Calculated properties

CuCoNi2 [R-3m]
functional: DFT (PBEsol)
unit cell volume (hexagonal axes, 12 atoms): 127.2 Å³
volume per atom: 10.60 Å³

Li5VNi4O10 [R-3m]
functional: PBE+U
volume of the unit cell (hexagonal axes, 60 atoms): 532.8 Å³

Cs₂BaV₄O₁₂ [P4/mmm]
functional: PBE+U
unit cell volume (Z = 1): 386.7 Å³
volume per atom: 20.35 Å³

Ni₂VSi₃ [P4̄m2]
functional: hybrid DFT (HSE06)
cell volume (Z = 1): 78.56 Å³

Ba₃GaSiH₅ [R3m]
functional: DFT (r2SCAN)
cell volume V (hexagonal axes): 622.2 Å³
number of formula units Z: 3

YGaAlN3 [Cm]
functional: DFT (PBE)
unit cell volume: 314.0 Å³
number of atoms in the cell: 24

In₂Ga₃AlNP₅ [Cm]
functional: PET-MAD-S 1.6 (machine-learned potential)
conventional cell volume (Z = 2): 486.2 Å³
volume per atom: 20.26 Å³

NbWMo₂S₈ [Imm2]
functional: PBE+D3(BJ)
unit cell volume: 421.4 Å³
number of formula units Z: 2

BaSrSe₂O₆ [R3̄]
functional: MACE-MPA-0+D3(BJ) (machine-learned potential)
cell volume V (hexagonal axes): 546.2 Å³
number of formula units Z: 3

Be₅Hf [P6/mmm]
functional: HISS
conventional cell volume (6 atoms): 60.44 Å³

C₁₉H₁₂ClN₅O₂S [P1̄]
functional: r2SCAN+rVV10
unit cell volume (Z = 2): 832.8 Å³
volume per atom: 10.41 Å³

Sr3NiAs2O9 [P-3m1]
functional: DFT (r2SCAN)
volume of the conventional unit cell (Z = 1): 170.7 Å³

PbGe2Si7 [R3m]
functional: DFT (r2SCAN)
volume of the unit cell (hexagonal axes): 668.5 Å³
number of atoms in the cell: 30
volume per atom: 22.28 Å³

zinc-blende BP [F-43m]
functional: SevenNet-l3i5 (machine-learned potential)
volume of the unit cell (8 atoms): 93.90 Å³
volume per atom: 11.74 Å³

NiPd₆Pt₂ [C2/m]
functional: DFT (r2SCAN)
volume of the unit cell: 263.7 Å³
number of atoms in the cell: 18

RbCu₄Br₇ [Pmn2₁]
functional: r2SCAN+rVV10
conventional cell volume: 643.4 Å³
number of formula units Z: 2
volume per atom: 26.81 Å³

InGa₂N₃ [P3m1]
functional: PET-OMAD-S+D3(BJ) (machine-learned potential)
unit-cell volume (Z = 2): 149.9 Å³

NaLi₂Sb [Fm3̄m]
functional: r2SCANh
unit cell volume: 313.9 Å³
number of atoms in the cell: 16
volume per atom: 19.62 Å³

CaAuBi [P63mc]
functional: LAK
cell volume V: 169.6 Å³
number of formula units Z: 2

Cs3RbPd2TeSe3 [P1]
functional: vdW-DF3-opt2
cell volume: 326.0 Å³
number of formula units Z: 1

tetragonal SrSnO₃ [I4/mcm]
functional: rigid-ion Morse (force field)
unit-cell volume (Z = 4): 267.6 Å³

W₂SnS₆ [P3m1]
functional: PBE+D3(BJ)
unit cell volume: 169.1 Å³
number of formula units Z: 1
volume per atom: 18.79 Å³

SrBaTi₂O₆ [Fm3̄m]
functional: MACE-MPA-0 (machine-learned potential)
unit-cell volume: 508.0 Å³
number of formula units Z: 4
volume per atom: 12.70 Å³

SrSbAsO6 [P312]
functional: DFT (r2SCAN)
unit cell volume: 121.8 Å³
number of atoms in the cell: 9
volume per atom: 13.54 Å³

Pd3InSnBi [R3]
functional: DFT (PBEsol)
volume of the conventional unit cell (hexagonal axes, 18 atoms): 362.0 Å³

CaSeO4 [P6222]
functional: DFT (PBEsol)
unit cell volume: 291.4 Å³
number of atoms in the cell: 18

B2 AlPd [Pm3̄m]
functional: DFT (PBE)
cell volume: 29.04 Å³
number of atoms in the cell: 2
volume per atom: 14.52 Å³

CaAgSeI [R3̄m]
functional: rVV10
conventional cell volume (hexagonal axes, 24 atoms): 713.8 Å³
volume per atom: 29.74 Å³

Al₅GaAs₅Se [P1]
functional: hybrid DFT (HSE06)
volume of the conventional unit cell (12 atoms): 221.1 Å³

CdTe [P6₃/mmc]
functional: DFT (PBEsol)
volume of the unit cell: 109.3 Å³
number of atoms in the cell: 4

CuHf₂PS₆ [R3]
functional: r2SCAN+rVV10
cell volume V (hexagonal axes): 621.9 Å³
number of formula units Z: 3

GdAlH₆ [R3̄m]
functional: DFT (r2SCAN)
cell volume (hexagonal axes, 24 atoms): 206.3 Å³